Calculations on tetragonal SnGa4As2Se (I-42m) with GGA-PBEsol yield a volume of the conventional unit cell of 393.4 Å³ and a number of atoms in the cell of 16.

Calculations on Hg2Zn6S6TeSe (Pm) with Stillinger-Weber (force field) yield a volume of the conventional unit cell of 356.9 Å³, a number of formula units Z of 1 and a volume per atom of 22.31 Å³.

With GGA-PBEsol, we obtain for tetragonal Na3SbO4 (P4_122) a volume of the conventional unit cell (32 atoms) of 393.0 Å³ and a volume per atom of 12.28 Å³.

With optB88-vdW, we obtain for MnRhTe (F-43m) a volume of the conventional unit cell (Z = 4) of 238.9 Å³ and a volume per atom of 19.90 Å³.

With vdW-DF3-opt2, we obtain for monoclinic ZrS3 (P2_1/m) a volume of the conventional unit cell of 164.6 Å³ and a number of atoms in the cell of 8.

With HSE, we obtain for CaAuHg3 (I4mm) a volume of the conventional unit cell (10 atoms) of 251.5 Å³.

Calculations on alpha-ThSi2-type LaSi2 (I4_1/amd) with DFT-LDA yield a volume of the conventional unit cell (Z = 4) of 247.0 Å³.

Calculations on monoclinic ZnMnHg2S2Se2 (Cm) with r²SCAN (remark: not the ground state) yield a volume of the conventional unit cell (16 atoms) of 397.5 Å³.

Calculations on cubic ZnCa3O4 (Pm-3m) with GGA-PBE yield a volume of the conventional unit cell (Z = 1) of 106.0 Å³.

Calculations on monoclinic CuSrP2O7 (P2_1/c) with r2SCAN+U yield a volume of the conventional unit cell of 547.4 Å³, a number of atoms in the cell of 44 and a volume per atom of 12.44 Å³.

Calculations on rhombohedral Ga2Se2Te (R3m) with optPBE-vdW yield a volume of the conventional unit cell (hexagonal axes) of 374.9 Å³, a number of formula units Z of 3 and a volume per atom of 24.99 Å³.

Calculations on VO2 (I4/mmm) with GGA-PBEsol yield a volume of the conventional unit cell of 554.9 Å³ and a number of atoms in the cell of 24.

Calculations on TlSe-type GaInSe2 with GGA-PBEsol yield a volume of the conventional unit cell of 392.7 Å³ and a number of atoms in the cell of 16.

With EAM (force field), we obtain for monoclinic Ag2PtPd5 (P2/m) a volume of the conventional unit cell of 121.6 Å³ and a number of atoms in the cell of 8.

Calculations on hexagonal BaF2 (P-62m) with PET-OMAD-S (machine-learned potential) yield a volume of the conventional unit cell (Z = 3) of 156.8 Å³.

With r²SCAN, we obtain for 3C-GaP a volume of the conventional unit cell of 162.1 Å³, a number of formula units Z of 4 and a volume per atom of 20.26 Å³.

Calculations on MoGa2SbO8 (Cmmm) with r²SCAN (remark: not the ground state) yield a volume of the conventional unit cell (24 atoms) of 256.8 Å³.

Calculations on cubic perovskite HgCsCl3 with r²SCAN yield a volume of the conventional unit cell of 151.0 Å³, a number of atoms in the cell of 5 and a volume per atom of 30.20 Å³.

With GGA-PBEsol, we obtain for orthorhombic PtRu3Mo2W2 (Cmm2) a volume of the conventional unit cell of 232.8 Å³ and a number of atoms in the cell of 16.

Calculations on PdIn (Pm-3m) with MACE-MPA-0 (machine-learned potential) yield a volume of the conventional unit cell of 35.67 Å³ and a number of formula units Z of 1.

With BEEF-vdW, we obtain for rhombohedral InF3 (R-3c) a volume of the conventional unit cell (hexagonal axes) of 380.9 Å³ and a number of formula units Z of 6.

Calculations on tetragonal GeSiS4 (I-4) with PET-OMat-S (machine-learned potential) yield a volume of the conventional unit cell of 293.5 Å³, a number of atoms in the cell of 12 and a volume per atom of 24.46 Å³.

Calculations on monoclinic NbTaHf2C4 (C2/m) with MACE-MPA-0 (machine-learned potential) yield a volume of the conventional unit cell of 378.5 Å³ and a number of formula units Z of 4.

Calculations on MnFeCo2Ni6 (Pm) with HSE (remark: doubtful: the cell isn't fully relaxed) yield a volume of the conventional unit cell (10 atoms) of 120.1 Å³ and a volume per atom of 12.01 Å³.

Calculations on orthorhombic AlZnAuTi (Pmmm) with r²SCAN yield a volume of the conventional unit cell of 62.52 Å³ and a number of atoms in the cell of 4.

With optB86b-vdW, we obtain for orthorhombic In2La2BaSe7 (Pbam) a volume of the conventional unit cell of 658.8 Å³, a number of atoms in the cell of 24 and a volume per atom of 27.45 Å³.

Calculations on tetragonal TaAlBiKO6 (P4mm) with MACE-MPA-0+D3(BJ) (machine-learned potential) yield a volume of the conventional unit cell of 120.4 Å³ and a number of atoms in the cell of 10.

Calculations on B1 ZrN with DFT-LDA yield a volume of the conventional unit cell (Z = 4) of 93.35 Å³.

Calculations on KVN2 (C2/c) with r²SCAN yield a volume of the conventional unit cell of 544.6 Å³ and a number of atoms in the cell of 32.

With r2SCAN+rVV10, we obtain for PdTeSe4 (P-1) a volume of the conventional unit cell of 149.8 Å³ and a number of formula units Z of 1.

With r²SCAN, we obtain for monoclinic TiLa2MgO6 (C2/m) a volume of the conventional unit cell (Z = 2) of 243.1 Å³ and a volume per atom of 12.15 Å³.

With HSE, we obtain for orthorhombic IrTi5 (Cmmm) a volume of the conventional unit cell of 193.3 Å³, a number of formula units Z of 2 and a volume per atom of 16.11 Å³.